Crystal  Space group  Case  Theory  Remark  Result
MgAg2SiTeSe3  No. 8  ordered, space group Cm, 50% unlike pairs  PBEsol  -  cell volume per atom 26 Å^3/atom
Hf4CoCu3  No. 25  -  r2SCAN  -  Hf 5d contribution to N(EF) in states per eV per Hf atom 0.95; Co 3d contribution to N(EF) in states per eV per Co atom 0.38; Cu 3d contribution to N(EF) in states per eV per Cu atom 0.13
Fr2NaEuBr6  No. 225  -  r2SCAN+rVV10  -  E_hull 0.0 meV/atom; mass density 5.00 g/cm^3; spin-orbit-corrected formation energy per atom -1.951 eV per atom
SrGa4O7  No. 31  hole-type charge carriers  r2SCAN + SOC  The holes are so heavy that they may hop rather than move in bands, which the calculation assumes  Seebeck coefficient at 300 K and a carrier concentration of 1e+18 cm⁻³ 753 μV/K; Seebeck coefficient at 300 K and a carrier concentration of 1e+19 cm⁻³ 555 μV/K; Seebeck coefficient at 300 K and a carrier concentration of 1e+20 cm⁻³ 356 μV/K; Seebeck coefficient at 300 K and a carrier concentration of 1e+21 cm⁻³ 153 μV/K
Cs3PCl7  P4/mbm  -  r2SCAN+rVV10 shifted to the HSE06 gap  -  n(E ⊥ c) at 589 nm 1.92; refractive index for 589 nm light polarised parallel to the c-axis 1.86
CaNiPt3B  No. 65  -  r2SCAN  -  density of states at the Fermi energy 0.47 per eV per atom
As2P  No. 8  -  r2SCAN+rVV10 shifted to the HSE06 gap  -  theoretical optical absorption onset relative to Eg 0.41 eV; direct absorption edge (α = 10 μm⁻¹) 2.07 eV; optical absorption coefficient for vertical transitions at a wavelength of 589 nm 10 per μm; η_max of an ideal 0.5 μm thick solar cell (direct transitions only) 17.2 %
RbIn2ClBr2  No. 139  -  PET-MAD-S 1.6 (machine-learned potential)  -  cell volume per atom 36 Å^3/atom
Ca2(Se2O5)(SeO3)  P-1  electrons  HSE06 + SOC  -  Seebeck coefficient at 300 K and a carrier concentration of 1e+18 cm⁻³ -655 μV/K; Seebeck coefficient at 300 K and a carrier concentration of 1e+19 cm⁻³ -457 μV/K; Seebeck coefficient at 300 K and a carrier concentration of 1e+20 cm⁻³ -260 μV/K; Seebeck coefficient at 300 K and a carrier concentration of 1e+21 cm⁻³ -82 μV/K
SrY3Mg4  No. 123  -  r2SCAN  -  interband imaginary permittivity ε″ at 3 eV 8.0; interband imaginary permittivity ε″ at 5 eV 3.9
NaIO3  Pnma  -  a fit to the RPA's screening (on r2SCAN's bands)  -  reciprocal screening length 1.33 Å⁻¹
NbMoO4  No. 65  -  r2SCAN+U  -  modulus of rigidity (G) 83.6 GPa; elastic modulus (E) 223 GPa; Poisson ratio 0.33; mass density 5.85 g/cm^3; incompressibility K 218 GPa; universal anisotropy index A^U 4.0
Ba2CuZrN3  No. 129  -  r2SCAN  -  mass density 5.83 g/cm^3; decomposition energy (negative if stable) 43 meV/atom; cohesive energy 5.05 eV per atom
InSiO3  No. 162  -2% axial strain in the [1-100] direction  TASK  -  theoretical lowest direct bandgap 3.652 eV
Ag2Cu2Cl7  No. 12  -  HSE06  -  theoretical Eg^dir 0.47 eV
Sr2Ga5Sn  No. 63  -  r2SCAN  -  Sr 4d contribution to N(EF) in states per eV per Sr atom 0.29; Ga 4s contribution to N(EF) in states per eV per Ga atom 0.057; Ga 4p contribution to N(EF) in states per eV per Ga atom 0.22; Sn 5s contribution to N(EF) in states per eV per Sn atom 0.045; Sn 5p contribution to N(EF) in states per eV per Sn atom 0.29
C16H10AuN6NaS6  P21/c  -  r2SCAN+rVV10  -  E(VB) − E(VB−1) 0.00 eV
Pd2PtAgAu4  No. 123  -  r2SCAN  -  avg. Bader charge (Pd) 0.07 e; avg. Bader charge (Pt) -0.15 e; avg. Bader charge (Ag) 0.28 e; avg. Bader charge (Au) -0.07 e
Ca2Cu2ZrS5  No. 12  -  r2SCAN  may be too low, without LO-TO splitting  max. phonon frequency 342 cm⁻¹
La4MgAg  No. 123  -  r2SCAN  -  bulk elastic modulus 32 GPa
Cd2OTe  I-42d  +1.5% biaxial strain in the (100) plane, other dimensions held  PBEsol  -  near-Fermi-level density of states (DOS, window half-width ≈ 0.2 eV) 0.142 states/eV per atom; strain energy per atom 4.237 meV/atom; mean in-plane stress (negative in compression) 1.950 GPa
Au3VTe4  No. 215  lattice parameters set to Ag3VTe4 values  r2SCAN  -  frequency of the lowest Γ-point optical mode (negative values denote imaginary frequencies) 34.79 cm⁻¹
Ag2Al2TeSe3  No. 5  hole-type charge carriers  r2SCAN + SOC  -  Seebeck coefficient at 300 K and a carrier concentration of 1e+18 cm⁻³ 497 μV/K; Seebeck coefficient at 300 K and a carrier concentration of 1e+19 cm⁻³ 309 μV/K; Seebeck coefficient at 300 K and a carrier concentration of 1e+20 cm⁻³ 172 μV/K; Seebeck coefficient at 300 K and a carrier concentration of 1e+21 cm⁻³ 90 μV/K
C18H14Br4N2O6  No. 2  -  r2SCAN+rVV10  -  principal component of the electric field gradient at the nitrogen site -2.52 ×10²¹ V/m²; η of the EFG at N 0.58; unsigned quadrupole coupling constant (QCC) of N 1.25 MHz; highest nuclear quadrupole resonance frequency of nitrogen 1.12 MHz
Sc4Ga4Ti8TaNb3Sb4O48  No. 8  -  r2SCAN  -  magnetic moment per atom 0.0 Bohr magnetons per atom
hexagonal germania  -  Mg_{Ge} defect  r2SCAN  -  trap level Et − Ev (-2/-1) 2.12 eV
AgInTeS  No. 9  -  r2SCAN+rVV10  -  bulk elastic modulus 50 GPa
Ca2PdAl  R3m  -  r2SCAN+rVV10  -  E_hull 90 meV/atom; cohesive energy 3.63 eV per atom; mass density 3.03 g/cm^3
Sc5MgSn3  P63/mcm  -  r2SCAN  -  net spin moment with SOC 2.56 μB per formula unit
BaSr4Ca2  No. 12  -  r2SCAN  -  η of the EFG at Ba 0.26; η of the EFG at Ca 0.24
FrAg3S2  No. 164  -  r2SCAN+rVV10  -  E_hull 19 meV/atom; mass density 5.64 g/cm^3; spin-orbit-corrected formation energy per atom -0.471 eV per atom
MnTaOF5·4H2O (11-1) surface  No. 4  -  r2SCAN+U+rVV10  -  γ_surf 0.2 J/m²